First-principles data

Sr6TiO8 [Fm-3m], O vacancy, site 24e at 0.2 0 0; r2SCAN with HSE06 band edges (remark: further charges may be stable); transition level ε(+1/+2) measured from the VBM: 2.83 eV; transition level ε(+1/+2) measured down from the CBM: 1.92 eV; transition level ε(0/+1) measured from the VBM: 4.01 eV; transition level ε(0/+1) measured down from the CBM: 0.73 eV
anatase TiO2 [I41/amd], Ba on Ti's site; HSE; transition level ε(+3/+4) measured from the VBM: 0.96 eV; transition level ε(+3/+4) measured down from the CBM: 2.71 eV; transition level ε(+2/+3) measured from the VBM: 1.35 eV; transition level ε(+2/+3) measured down from the CBM: 2.32 eV; transition level ε(0/+2) measured from the VBM: 1.48 eV; transition level ε(0/+2) measured down from the CBM: 2.19 eV
amorphous Si3N4, interstitial Au, mean over sites; HSE (remark: this method failed its lab check in oxides; a learned potential made the glass); transition level ε(+1/+2) measured from the VBM: 0.04 eV; transition level ε(+1/+2) measured down from the CBM: 4.17 eV; transition level ε(0/+1) measured from the VBM: 2.54 eV; transition level ε(0/+1) measured down from the CBM: 1.67 eV; transition level ε(-1/0) measured from the VBM: 2.10 eV; transition level ε(-1/0) measured down from the CBM: 2.11 eV
GaInO4Zn [R3m], point defect V_O, 3a site at (0, 0, 0.36); DD-RSH-CAM (remark: further charges may be stable); transition level ε(0/+2) measured from the VBM: 3.84 eV; transition level ε(0/+2) measured down from the CBM: 0.63 eV
Bi2MgO4 [C2/m], point defect F_O, site multiplicity 4, Wyckoff letter i, coordinates 0.38, 0, 0.55; r2SCAN with HSE06 band edges; transition level ε(0/+1) measured from the VBM: 3.02 eV; transition level ε(0/+1) measured down from the CBM: 0.21 eV; transition level ε(-1/0) measured from the VBM: 3.10 eV
AlTaO4 [C2/m], W on Ta's site; DD-RSH-CAM; transition level ε(0/+1) measured from the VBM: 4.53 eV; transition level ε(0/+1) measured down from the CBM: 2.93 eV
GeO6SbSc [P42nm], point defect Al_Ge; r2SCAN with HSE06 band edges (remark: further charges may be stable); transition level ε(-1/0) measured from the VBM: 0.70 eV; transition level ε(-1/0) measured down from the CBM: 3.09 eV
C28H16Cu2FeN12 [P-1], O on N's site, site 2i at 0.2 0.79 0.02; r2SCAN+rVV10 with HSE06 band edges; transition level ε(0/+1) measured from the VBM: 1.72 eV; transition level ε(0/+1) measured down from the CBM: 1.00 eV
BaO21V8 [P-1], point defect Ba_i; r2SCAN with HSE06 band edges (remark: further charges may be stable); transition level ε(+1/+2) measured from the VBM: 2.22 eV; transition level ε(+1/+2) measured down from the CBM: 0.19 eV; transition level ε(0/+1) measured down from the CBM: 0.05 eV
O6ScY3 [Ia-3], point defect Ni_Sc; r2SCAN with HSE06 band edges; transition level ε(-2/-1) measured from the VBM: 4.63 eV; transition level ε(-2/-1) measured down from the CBM: 0.74 eV; transition level ε(-3/-2) measured from the VBM: 5.12 eV; transition level ε(-3/-2) measured down from the CBM: 0.25 eV
C28H20Br2HgN8O2 [P-1], point defect Cl_O; r2SCAN+rVV10 with HSE06 band edges (remark: further charges may be stable); transition level ε(0/+1) measured from the VBM: 0.82 eV; transition level ε(0/+1) measured down from the CBM: 1.68 eV
Hf3N4 [C2/m], point defect Hf_i; HSE (remark: further charges may be stable); transition level ε(0/+1) measured from the VBM: 1.89 eV; transition level ε(0/+1) measured down from the CBM: 0.00 eV
yttrium aluminum garnet (Al5O12Y3), point defect Ta_Al, 16a site at (0, 0, 0); r2SCAN with HSE06 band edges; transition level ε(+1/+2) measured from the VBM: 4.71 eV; transition level ε(+1/+2) measured down from the CBM: 1.54 eV; transition level ε(0/+1) measured from the VBM: 5.48 eV; transition level ε(0/+1) measured down from the CBM: 0.77 eV; transition level ε(-1/0) measured from the VBM: 5.75 eV; transition level ε(-1/0) measured down from the CBM: 0.50 eV
CdGeN2 [I-42d], point defect Er_Cd; r2SCAN with HSE06 band edges (remark: 4f levels left out); transition level ε(0/+1) measured from the VBM: 2.01 eV; transition level ε(0/+1) measured down from the CBM: 0.02 eV
AuBaLaSe2Te [Cmcm], point defect V_Se; r2SCAN+rVV10 with HSE06 band edges (remark: further charges may be stable); transition level ε(0/+2) measured from the VBM: 0.22 eV; transition level ε(0/+2) measured down from the CBM: 1.54 eV
wurtzite AlN [P63mc], point defect Mg_Al; PBE0; transition level ε(-1/0) measured from the VBM: 1.04 eV [lab value: AlN (P63mc): defect level above the valence band = 630 meV (for Mg, acceptor, activation energy)]
AlGaSb2 [P-4m2], point defect H_i; HSE; transition level ε(-1/+1) measured from the VBM: 0.58 eV; transition level ε(-1/+1) measured down from the CBM: 0.52 eV
Mg3WN4 [Pmn21], N vacancy, site 2a at 0 0.14 0.6; HSE (remark: further charges may be stable); transition level ε(-2/-1) measured from the VBM: 4.65 eV; transition level ε(-2/-1) measured down from the CBM: 0.18 eV
Ag3Ge3P6Sn2 [I-43m], point defect C_P; r2SCAN with HSE06 band edges; transition level ε(-1/0) measured from the VBM: 0.02 eV; transition level ε(-1/0) measured down from the CBM: 0.48 eV
amorphous SrTiO3, point defect Eu_Sr, mean value for the sites sampled; HSE (remark: this method failed its lab check; a learned potential made the glass; the carrier often lies away from the defect); transition level ε(-1/0) measured from the VBM: 4.04 eV; transition level ε(-1/0) measured down from the CBM: 0.77 eV
AgS3SnY [Pnma], point defect V_S, 4c (0.39, 0.25, 0.05); r2SCAN with HSE06 band edges (remark: further charges may be stable); transition level ε(0/+2) measured from the VBM: 1.09 eV; transition level ε(0/+2) measured down from the CBM: 0.72 eV
Bi2SSe2 [R3m], point defect F_S; r2SCAN+rVV10 with HSE06 band edges; transition level ε(0/+1) measured from the VBM: 1.11 eV; transition level ε(0/+1) measured down from the CBM: 0.00 eV
α-quartz O2Si, point defect N_O; r²SCAN; transition level ε(0/+1) measured from the VBM: 0.52 eV; transition level ε(-1/0) measured from the VBM: 2.90 eV
Au2S2Sr [I41/amd], point defect Au_i; r2SCAN+rVV10 with HSE06 band edges; transition level ε(0/+1) measured from the VBM: 1.67 eV; transition level ε(0/+1) measured down from the CBM: 0.76 eV; transition level ε(-1/0) measured from the VBM: 1.97 eV; transition level ε(-1/0) measured down from the CBM: 0.46 eV; transition level ε(-2/-1) measured from the VBM: 2.28 eV; transition level ε(-2/-1) measured down from the CBM: 0.15 eV
HfZrO4 [Pc], Al on Zr's site, an ordered alloy; r²SCAN; transition level ε(-1/0) measured from the VBM: 0.35 eV
CaO6P2 [Cc], point defect V_O, 4a site at (0.16, 0.22, 0.65); HSE (remark: further charges may be stable); transition level ε(0/+2) measured from the VBM: 2.96 eV; transition level ε(0/+2) measured down from the CBM: 4.73 eV
HfO2 [Pca21], interstitial Si; HSE; transition level ε(-4/-2) measured from the VBM: 5.14 eV; transition level ε(-4/-2) measured down from the CBM: 0.95 eV
F4MgSr [Cmc21], point defect F_i; HSE; transition level ε(0/+1) measured from the VBM: 0.89 eV; transition level ε(0/+1) measured down from the CBM: 8.24 eV; transition level ε(-1/0) measured from the VBM: 2.31 eV; transition level ε(-1/0) measured down from the CBM: 6.81 eV
Sr5Al2Sb6 [Pnma], Sn on Sb's site, site 4c at 0.5 0.25 0.91; HSE; transition level ε(-1/0) measured from the VBM: 0.28 eV; transition level ε(-1/0) measured down from the CBM: 1.01 eV
GaIn3N4 [Cm], point defect N_Ga; DD-RSH-CAM; transition level ε(+1/+2) measured from the VBM: 0.95 eV; transition level ε(+1/+2) measured down from the CBM: 0.03 eV; transition level ε(0/+1) measured from the VBM: 0.98 eV; transition level ε(0/+1) measured down from the CBM: 0.00 eV
LaAlO3 [Cmcm], Mg on La's site, site 8e at 0.33 0 0; DD-RSH-CAM; transition level ε(-1/0) measured from the VBM: 2.42 eV; transition level ε(-1/0) measured down from the CBM: 5.38 eV
AgGaSe4Zn2 [I-42m], point defect Mg_Ga; HSE (remark: further charges may be stable); transition level ε(-1/0) measured from the VBM: 0.06 eV; transition level ε(-1/0) measured down from the CBM: 1.77 eV